Simulation summary

According to r²SCAN, Sr2NiRhGa4 (Amm2) has a shear modulus G of 33.0 GPa, a Young's modulus E of 84.3 GPa, a ν of 0.28, a D_calc of 6.18 g/cc, a bulk modulus under hydrostatic loading of 60.4 GPa and a universal anisotropy of 0.72.

According to r²SCAN+U, ScNiZnO4 (C2/c, No. 15) has a shear modulus G of 68.0 GPa, a Young's modulus E of 180 GPa, a ν of 0.32, a D_calc of 5.09 g/cc, a bulk modulus under hydrostatic loading of 169 GPa and a universal anisotropy of 0.45.

According to r²SCAN, SrIrAl2 (Cmcm) has a shear modulus G of 39.0 GPa, a Young's modulus E of 97.7 GPa, a ν of 0.25, a D_calc of 6.24 g/cc, a bulk modulus under hydrostatic loading of 63.0 GPa and a universal anisotropy of 1.1.

According to r²SCAN, Ga2VTi3C2 (P3m1, No. 156) has a shear modulus G of 116 GPa, a Young's modulus E of 280 GPa, a ν of 0.20, a D_calc of 5.67 g/cc, a bulk modulus under hydrostatic loading of 158 GPa and a universal anisotropy of 0.04.

According to r²SCAN, PtIrZr4 (P4/mcc, No. 124) has a shear modulus G of 31.6 GPa, a Young's modulus E of 88.3 GPa, a ν of 0.40, a D_calc of 10.3 g/cc, a bulk modulus under hydrostatic loading of 142 GPa and a universal anisotropy of 1.3.

According to r²SCAN, Zr2FeSrN4 (Cmcm, No. 63) has a shear modulus G of 103 GPa, a Young's modulus E of 257 GPa, a ν of 0.25, a D_calc of 6.07 g/cc, a bulk modulus under hydrostatic loading of 172 GPa and a universal anisotropy of 0.09.

At the r²SCAN level, Hf4CN3 (Pm-3m, No. 221) shows a shear modulus G of 188 GPa, a Young's modulus E of 458 GPa, a ν of 0.22, a D_calc of 13.5 g/cc, a bulk modulus under hydrostatic loading of 275 GPa and a universal anisotropy of 0.18.

At the r²SCAN level, NiBa2C2 (P-3m1, No. 164) shows a shear modulus G of 22.9 GPa, a Young's modulus E of 60.5 GPa, a ν of 0.32, a D_calc of 5.20 g/cc, a bulk modulus under hydrostatic loading of 49.1 GPa and a universal anisotropy of 6.6.

At the GGA-PBEsol level, KTlSc3Te6 (C2) shows a shear modulus G of 15 GPa and a Young's modulus E of 38 GPa.

According to r²SCAN+rVV10, C6H4CoN4O2 (P212121) has a shear modulus G of 8.5 GPa, a Young's modulus E of 22.1 GPa, a ν of 0.29, a D_calc of 2.03 g/cc, a bulk modulus under hydrostatic loading of 13.2 GPa and a universal anisotropy of 11.

According to r²SCAN+rVV10, Y8Ge3SbTe4 (R-3m, No. 166) has a shear modulus G of 44.0 GPa, a Young's modulus E of 108 GPa, a ν of 0.23, a D_calc of 5.80 g/cc, a bulk modulus under hydrostatic loading of 66.5 GPa and a universal anisotropy of 0.66.

According to r²SCAN, AgScZrS4 (Imma) has a shear modulus G of 25.5 GPa, a Young's modulus E of 68.8 GPa, a ν of 0.35, a D_calc of 4.00 g/cc, a bulk modulus under hydrostatic loading of 75.0 GPa and a universal anisotropy of 0.66.

According to r²SCAN+rVV10, NaCl-type KI has a shear modulus G of 7.2 GPa, a Young's modulus E of 18.4 GPa, a ν of 0.28, a D_calc of 3.21 g/cc, a bulk modulus under hydrostatic loading of 14.0 GPa and a universal anisotropy of 3.1. Experiment gives KI (Fm-3m) a shear modulus of 6 GPa, a Young's modulus of 15 GPa (polycrystal, 298 K), a Poisson's ratio of 0.29 (NaCl structure, polycrystal, 298 K, Voigt-Reuss-Hill average of single-crystal constants, from single-crystal elastic constants), a density of 3.12 g/cm³ (NaCl type) and a bulk modulus of 12.15 GPa (295 K, adiabatic).

According to r²SCAN, Si (C2/m, No. 12) has a shear modulus G of 59.2 GPa, a Young's modulus E of 145 GPa, a ν of 0.23, a D_calc of 2.23 g/cc, a bulk modulus under hydrostatic loading of 87.8 GPa and a universal anisotropy of 0.27. As measured, Si (Fd-3m) has a shear modulus of 66.2 GPa, a Young's modulus of 169 GPa (along cantilever length), a Poisson's ratio of 0.23 (substrate, approximate) and a bulk modulus of 99 GPa (experimental reference value). As measured, Si (diamond cubic, Fd-3m) has a density of 2329 kg/m³ (298 K).

At the r²SCAN+rVV10 level, C5H4CdN10 (P-1, No. 2) shows a shear modulus G of 6.8 GPa, a Young's modulus E of 17.7 GPa, a ν of 0.31, a D_calc of 2.37 g/cc, a bulk modulus under hydrostatic loading of 15.1 GPa and a universal anisotropy of 1.6.

According to r²SCAN, TlZr3C (Pm-3m, No. 221) (NSP calculation) has a shear modulus G of 72.7 GPa and a Young's modulus E of 186 GPa.